{"compound": "MgZnSe₂", "space_group": "P3m1, No. 156", "system": "at 300 K", "method": "r²SCAN+rVV10", "frequency below which heat is carried in 100 nm grains (50%) [cm-1]": 65, "frequency below which heat is carried in 100 nm grains (90%) [cm-1]": 116}
{"compound": "VFe₂Rh₅", "space_group": "Pbam, No. 55", "method": "r²SCAN", "field gradient Vzz (V) [×10²¹ V/m²]": 1.96, "field gradient's asymmetry (V)": 0.20, "quadrupole coupling size (V) [MHz]": 2.46, "highest NQR line (V) [MHz]": 0.525, "field gradient Vzz (Fe) [×10²¹ V/m²]": 1.69, "field gradient's asymmetry (Fe)": 0.69}
{"compound": "BiICl2", "space_group": "C2/m", "method": "r²SCAN+rVV10 shifted to the HSE06 gap", "refractive index at long wavelengths": 2.25, "electronic permittivity": 5.08, "refractive index at 589 nm": 2.40, "birefringence at long wavelengths": 0.264, "birefringence at 589 nm": 0.351, "Abbe number": 11}
{"compound": "Sr₂NI", "space_group": "R3̄m, No. 166", "method": "r²SCAN+rVV10 and r²SCAN", "electron Frohlich coupling": 1.76, "electron polaron binding [meV]": 69, "electron polaron mass [m_e]": 0.72, "hole Frohlich coupling": 6.60, "mean longitudinal polar phonon [meV]": 38}
{"compound": "Ag₄HgF₁₂", "space_group": "Immm, No. 71", "method": "HSE06", "computed band gap [eV]": 0.0}
{"compound": "WIr₈", "space_group": "I4/mmm, No. 139", "method": "r²SCAN", "bulk modulus [GPa]": 372}
{"compound": "LaCd(111) deposited on rhombohedral Ga₂O₃(011̄2)", "method": "r²SCAN+rVV10", "remark": "this method failed a lab check: work of separation", "work of separation [J/m²]": 2.52}
{"compound": "AlRhSe₃", "space_group": "Pnma, No. 62", "method": "r²SCAN", "computed band gap [eV]": 1.4}
{"compound": "yavapaiite-type BaHf(PO₄)₂", "system": "K at the Ba position (K_Ba)", "method": "r²SCAN with HSE06 band edges", "remark": "further charges may be stable", "unpaired electrons (charge 0)": 1, "unpaired electrons (charge -1)": 0.00}
{"compound": "Al3(PO4)2F3·7H2O", "space_group": "P-1", "method": "r²SCAN+rVV10", "energy of formation [eV per atom]": -2.0}
{"compound": "SrZrSe₃", "space_group": "Pnma, No. 62", "method": "r²SCAN + SOC", "remark": "The undoped crystal's own electrons and holes change the coefficient by 10 μV/K or more up to 10¹⁸ per cm³ at 600 K and up to 10¹⁹ at 900 K, and the second set's often at heavier doping and lower temperature too. Those values hang on the gap, and on giving electrons and holes the same relaxation time. r2SCAN usually makes a gap too narrow. HSE06 gives these bands a gap of 0.69 eV", "undoped conductivity over relaxation time (300 K) [×10¹⁸ per Ω m s]": 0.00097, "undoped conductivity over relaxation time (600 K) [×10¹⁸ per Ω m s]": 0.095, "undoped conductivity over relaxation time (900 K) [×10¹⁸ per Ω m s]": 0.55}
{"compound": "C₁₄H₄S₁₂", "space_group": "P1̄, No. 2", "method": "HSE06", "computed least direct gap [eV]": 2.02, "computed band gap with spin-orbit coupling [eV]": 1.98}
{"compound": "BiUS₄", "space_group": "P2/m, No. 10", "method": "r²SCAN+rVV10", "electron mass (along c) [m_e]": 3.1, "electron mass (along b) [m_e]": 11}
{"compound": "InAlO3", "space_group": "P63/mmc", "method": "r²SCAN", "static permittivity": 10}
{"compound": "Ag₂InSbS₄", "space_group": "Pmn2₁, No. 31", "system": "antimony-121 Mössbauer spectra", "method": "r²SCAN+rVV10", "isomer shift against InSb (Sb) [mm/s]": -5.29, "quadrupole coupling (Sb) [mm/s]": 7.50, "field gradient Vzz (Sb) [×10²¹ V/m²]": -17.1, "field gradient's asymmetry (Sb)": 0.23}
{"compound": "Zr₃PbO", "space_group": "Cmcm, No. 63", "method": "r²SCAN", "mean interband ε2 from 800 to 2500 nm": 34}
{"compound": "MgAuGa", "space_group": "F4̄3m, No. 216", "method": "r²SCAN", "states at Fermi level with spin-orbit coupling [per eV per atom]": 0.38}
{"compound": "SrRhPdGe2", "space_group": "P4/nmm", "method": "r²SCAN", "reflectance (450 nm) [%]": 47, "reflectance (550 nm) [%]": 60, "reflectance (633 nm) [%]": 60, "reflectance (650 nm) [%]": 60}
{"compound": "MgAu2Al", "space_group": "P4/mmm", "method": "r²SCAN", "interband ε2 (3 eV)": 4.9, "interband ε2 (5 eV)": 2.6}
{"compound": "TiTaMoCo", "space_group": "F-43m", "method": "EAM (force field)", "lowest optical phonon at the zone centre (negative if imaginary) [cm⁻¹]": 156.3}
{"compound": "Zr₂Mo₂C₃", "space_group": "C2/m, No. 12", "method": "GGA-PBEsol", "volume [Å³ per atom]": 13}
{"compound": "Fr₂PaBr₆", "space_group": "Fm3̄m, No. 225", "method": "r²SCAN+rVV10", "distance to the next valence band of its spin [eV]": 2.38, "distance to the valence top of the other spin [eV]": 2.41}
{"compound": "ZrBr", "space_group": "R3̄m, No. 166", "method": "r²SCAN+rVV10", "elastic constant (C11) [GPa]": 98.5, "elastic constant (C12) [GPa]": 62.8, "elastic constant (C13) [GPa]": 12.0, "elastic constant (C33) [GPa]": 52.5, "elastic constant (C44) [GPa]": 9.5, "elastic constant (C14) [GPa]": -0.9}
{"compound": "KEuBr₃", "space_group": "Cmcm, No. 63", "method": "r²SCAN+rVV10 shifted to the HSE06 gap", "refractive index at long wavelengths": 1.72, "electronic permittivity": 2.95, "refractive index at 589 nm": 1.75, "birefringence at long wavelengths": 0.035, "birefringence at 589 nm": 0.050, "Abbe number": 24}